Simulation summary

Calculations on CaMn<sub>2</sub>Si<sub>4</sub>O<sub>12</sub> (P1) with r²SCAN+U yield a manganese 3d occupation number per atom of 4.9, a mean energy of the filled manganese 3d states measured from the valence band edge of -3.92 eV, a silicon 3p occupation number per atom of 0.9, a mean energy of the filled silicon 3p states measured from the valence band edge of -5.72 eV, an oxygen 2p occupation number per atom of 5.2 and a mean energy of the filled oxygen 2p states measured from the valence band edge of -3.98 eV. With r²SCAN with HSE06 band edges, we obtain for Mg on Li's site in Li2GeF6 (P42/mnm) (in the growth that favours it most) (remark: further charges may be stable) a defect formation energy E^f for a mid-gap Fermi level of -0.40 eV. With r2SCAN, we obtain for Y<sub>4</sub>SbTe<sub>3</sub> (Cmmm) a compression modulus of 64 GPa. Calculations on the (310) surface of Cd2Ge2AsP3 (C2) with r2SCAN (remark: may be polar) yield a γ<sub>surf</sub> of 0.77 J/m². Calculations on Cu<sub>3</sub>InO<sub>6</sub> (Cmmm) with PBEsol+U yield a mean density of states in a window of roughly ±0.4 eV centred on E<sub>F</sub> of 0.317 states/eV per atom, a spin polarization near the Fermi level of -11.16 % and a maximum site-projected spin moment of 0.863 μ_B. With PBEsol, we obtain for ZrMnGe (Pnma) a lattice parameter along the a axis of 6.607 Å, a b-axis lattice constant of 3.702 Å, a lattice parameter c of 7.704 Å, a density of 7.713 g/cm^3, an average nearest-neighbor distance of 2.535 Å and a min. internuclear distance of 2.434 Å. Calculations on Hf2ZrC3 (P-3m1) with r2SCAN yield an average Bader volume of Hf of 11.2 Å³, an average Bader volume of Zr of 11.3 Å³ and an average Bader volume of C of 14.1 Å³. Calculations on Ir<sub>2</sub>PtRhAl<sub>2</sub> (P4mm) with PET-OMat-S (machine-learned potential) yield an average volume per atom of 14.2 A^3/atom. With r2SCAN, we obtain for HfAu<sub>3</sub> (I4/mmm) a V<sub>zz</sub>(Hf) of 8.63 ×10²¹ V/m², an asymmetry parameter of the electric field gradient at Hf of 0.00, a Hf quadrupolar coupling magnitude of 703 MHz and a frequency of the uppermost Hf NQR line of 151 MHz. Calculations on Hf<sub>2</sub>IrSi<sub>2</sub> (P4/mbm) with r2SCAN yield a N(E<sub>F</sub>) including spin-orbit coupling of 0.43 per eV per atom and a SOC-corrected cohesive energy of 6.58 eV atom⁻¹. With PBE, we obtain for C14 ScOs<sub>2</sub> a magnetic moment of 0.00 μB/atom. Calculations on K2ThRe2N6 (C2/m) with r²SCAN + SOC yield a band gap E<sub>g</sub> including spin-orbit coupling (r2SCAN) of 1.50 eV. With HSE06, we obtain for kyawthuite (bismuth antimonate) a calculated E<sub>g</sub>^dir of 3.72 eV, a calculated electronic band gap E<sub>g</sub> with SOC included of 3.46 eV and a calculated direct band gap with SOC of 3.49 eV. Calculations on L12 Pt3Ni (Pm-3m) (+6.75% shear strain between [110] and [001]) with PBEsol yield a softest optical mode frequency at q = 0 (negative if unstable) of 111.1 1/cm. Calculations on C-type lanthanum sesquioxide with r²SCAN+rVV10 yield a formation enthalpy of -3.72 eV atom⁻¹. As measured, La2O3 (hexagonal, P-3m1) has a formation enthalpy of -428.7 kcal/mol (298.15 K). Calculations on HgGa<sub>4</sub>Sb<sub>4</sub>Te (R3m) (+1% [11-20] uniaxial strain) with PET-OMat-S (machine-learned potential) yield an average volume per atom of 31.4 A^3/atom. With optB88-vdW, we obtain for a Tl<sub>2</sub>ZrBr<sub>6</sub>(001) slab (C2/m) (12.2 Å thick layer) a surface electron affinity χ of 4.24 eV. Calculations on Hf4Mn7Ge6 (Im-3m) with r2SCAN yield a hafnium 5d occupation number per atom of 3.2, a band center ε_5d − E<sub>F</sub> of occupied Hf states of -2.62 eV, a manganese 3d occupation number per atom of 5.8, a band center ε_3d − E<sub>F</sub> of occupied Mn states of -2.50 eV, a germanium 4s occupation number per atom of 1.4 and a band center ε_4s − E<sub>F</sub> of occupied Ge states of -9.41 eV. With r2SCAN, we obtain for Sc<sub>5</sub>CBi<sub>2</sub>Sb (P4/mmm) a Sc 3d contribution to N(E<sub>F</sub>) in states per eV per Sc atom of 1.07, a C 2p contribution to N(E<sub>F</sub>) in states per eV per C atom of 0.063, a Bi 6s contribution to N(E<sub>F</sub>) in states per eV per Bi atom of 0.005, a Bi 6p contribution to N(E<sub>F</sub>) in states per eV per Bi atom of 0.067, a Sb 5s contribution to N(E<sub>F</sub>) in states per eV per Sb atom of 0.002 and a Sb 5p contribution to N(E<sub>F</sub>) in states per eV per Sb atom of 0.067. With r²SCAN + SOC, we obtain for YIr4B4 (P42/n) (remark: The undoped crystal's own electrons and holes change the coefficient by 10 μV/K or more up to 10²¹ per cm³ at 300 K, up to 10²¹ at 600 K and up to 10²¹ at 900 K, and the second set's often at heavier doping and lower temperature too. Those values hang on the overlap, and on giving electrons and holes the same relaxation time. r2SCAN can close a real gap. HSE06 gives these bands no gap) an undoped electrical conductivity over relaxation time at room temperature of 100 ×10¹⁸ per Ω m s, an undoped electrical conductivity over relaxation time at 600 K of 98 ×10¹⁸ per Ω m s and an undoped electrical conductivity over relaxation time at 900 K of 97 ×10¹⁸ per Ω m s. Calculations on ScNi12Sn3 (P4/mmm) with r2SCAN yield an electronic DOS at the Fermi energy of 0.58 per eV per atom. Calculations on MgMnPt<sub>2</sub> (I4/mmm) with r2SCAN yield an average volume per atom of 15.1 A^3/atom. With r2SCAN, we obtain for Ti<sub>3</sub>ZnN (Cmcm) a mean on-site interatomic force constant (IFC) for Ti of 196 N/m, a mean on-site interatomic force constant (IFC) for Zn of 119 N/m and a mean on-site interatomic force constant (IFC) for N of 242 N/m. With HSE06, we obtain for ZnBeO<sub>2</sub> (Pmc2<sub>1</sub>) a calculated E<sub>g</sub>^dir of 4.43 eV. With r2SCAN, we obtain for Mo<sub>3</sub>MnB<sub>3</sub> (Cmcm) an electronic DOS at the Fermi energy of 0.41 per eV per atom. With r²SCAN+rVV10, we obtain for C<sub>15</sub>H<sub>30</sub>O<sub>4</sub> (P1) a compression modulus of 15 GPa. With r2SCAN, we obtain for InGa4BP6 (P3m1) a calculated smallest valence-to-conduction band gap at the same k-point of 0.434 eV. Calculations on NiCuZnAl (P4mm) with MS-PBEl yield an average volume per atom of 12.3 A^3/atom. Calculations on Y<sub>4</sub>Bi<sub>2</sub>SbAs (P2/m) with r²SCAN+rVV10 yield an Y 4d contribution to N(E<sub>F</sub>) in states per eV per Y atom of 0.14, a Bi 6s contribution to N(E<sub>F</sub>) in states per eV per Bi atom of 0.00, a Bi 6p contribution to N(E<sub>F</sub>) in states per eV per Bi atom of 0.11, a Sb 5s contribution to N(E<sub>F</sub>) in states per eV per Sb atom of 0.001, a Sb 5p contribution to N(E<sub>F</sub>) in states per eV per Sb atom of 0.075 and an As 4s contribution to N(E<sub>F</sub>) in states per eV per As atom of 0.00. Calculations on AgCrI<sub>4</sub> (C2/m) with r²SCAN+U+rVV10 yield a N(E<sub>F</sub>) including spin-orbit coupling of 0.14 per eV per atom. With r2SCAN, we obtain for FeRh3 (Pm-3m) a formation enthalpy of -0.10 eV atom⁻¹. Calculations on P on Al's site in amorphous AlN (mean over sites) with HSE06 (remark: this method failed its lab check in oxides; a learned potential made the glass) yield an effective on-site correlation energy U at charge +1 of -0.87 eV.